Computed values

## Cu6SnO8 (Fm-3m)
r2SCAN+U results
conventional cell volume: 770.4 Å³
number of formula units Z: 4

## Mo6C5 (C2/m)
WC results
conventional cell volume: 246.1 Å³
number of formula units Z: 2
volume per atom: 11.19 Å³

## Mg2IrZn2 (C2/c)
r2SCAN+D3(BJ) results
cell volume V (20 atoms): 303.0 Å³

## Ti3C2N (I4/mmm)
optB86b-vdW results
unit cell volume: 118.3 Å³
number of formula units Z: 2

## RuNbO4 (P21/c)
r2SCANh results
cell volume: 260.2 Å³
number of formula units Z: 4

## beta-gallium mononitride
PET-OMat-S+D3(BJ) (machine-learned potential) results
cell volume V (Z = 4): 92.11 Å³

## Ta2HfW5 (Pmm2)
r²SCAN results
cell volume V (Z = 1): 137.4 Å³
volume per atom: 17.18 Å³

## TaVO5 (P21/m)
CHGNet 0.3.0 (machine-learned potential) results
cell volume V (14 atoms): 187.5 Å³

## C10H6As4Se4 (Fmmm)
r2SCAN+D3(BJ)-ATM results
conventional cell volume: 1684 Å³
number of formula units Z: 4

## VPd6Au2 (P-62m)
r²SCAN results
volume of the conventional unit cell (Z = 1): 139.1 Å³
volume per atom: 15.46 Å³

## Ti2W2C3 (R-3m)
r2SCAN+D3(BJ) results
cell volume V (hexagonal axes, Z = 3): 237.7 Å³

## Ag3ScGeO5 (P-1)
r²SCAN results
volume of the unit cell: 522.8 Å³
number of atoms in the cell: 40
volume per atom: 13.07 Å³

## La2PbHfO6 (R-3)
GGA-PBE results
conventional cell volume (hexagonal axes, 30 atoms): 496.8 Å³

## HfZrTaSe6 (R3)
r2SCAN+D3(BJ) results
unit-cell volume (hexagonal axes): 648.1 Å³
number of atoms in the cell: 27
volume per atom: 24.00 Å³

## SrAlGeH (P3m1)
r²SCAN results
conventional cell volume: 77.68 Å³
number of formula units Z: 1

## L12 ZrAl3 (Pm-3m)
GGA-PBE results
unit cell volume: 69.11 Å³
number of formula units Z: 1

## Ga3AlAs3Sb (P3m1)
MACE-MPA-0 (machine-learned potential) results
unit cell volume: 202.2 Å³
number of formula units Z: 1

## Ta3Mo2 (I4/mmm)
mBEEF results
unit-cell volume: 163.8 Å³
number of formula units Z: 2

## PuAuSbH (P4/nmm)
r²SCAN results
unit cell volume (Z = 2): 148.9 Å³

## UNiAs2 (P4/nmm)
r²SCAN results
unit cell volume (Z = 2): 146.2 Å³
volume per atom: 18.28 Å³

## HgCo2S4 (Fd-3m)
GGA-PBE results
cell volume (Z = 8): 972.2 Å³

## Mg2Cd2ZnTe5 (R3m)
GGA-PBEsol results
cell volume V (hexagonal axes): 976.9 Å³
number of formula units Z: 3

## Sn3CGe2 (P3m1)
DFT-LDA results
conventional cell volume: 138.1 Å³
number of formula units Z: 1
volume per atom: 23.02 Å³

## Mg3CdO4 (P-6m2)
HSE results
conventional cell volume (8 atoms): 99.23 Å³
volume per atom: 12.40 Å³

## tetrairon mononitride (Pm-3m)
GGA-PBE results
remark: doubtful
unit cell volume (Z = 1): 54.52 Å³
volume per atom: 10.90 Å³

## ReTcAlB2 (Cmcm)
r²SCAN results
unit cell volume (Z = 4): 210.2 Å³

## Ti3Si (Pm-3n)
HSE results
volume of the unit cell: 123.5 Å³
number of formula units Z: 2

## barium ferroniobate (P4/mmm)
CHGNet 0.3.0 (machine-learned potential) results
remark: not the ground state
unit-cell volume: 140.2 Å³
number of atoms in the cell: 10

## SrHfO3 (Pnma)
r²SCAN results
volume of the unit cell: 272.8 Å³
number of atoms in the cell: 20

## SnSi2 (Fm-3m)
GFN1-xTB (tight binding) results
unit cell volume (12 atoms): 261.8 Å³
volume per atom: 21.82 Å³

## TaNbC2 (P-6)
PET-MAD-S 1.6 (machine-learned potential) results
volume of the unit cell: 147.1 Å³
number of formula units Z: 3

## Zn2SeTe (R3m)
RPBE results
cell volume V (hexagonal axes): 345.5 Å³
number of formula units Z: 3